Simulation summary

Formula & Theory & Remark & Allen–Feldman κ at 600 K [W m⁻¹ K⁻¹] \\
\hline
amorphous Si69Ge31 oxide & r2SCAN+rVV10 & a learned potential made the glass; this method failed its lab check; its conductivities tend to be low & 0.874 \\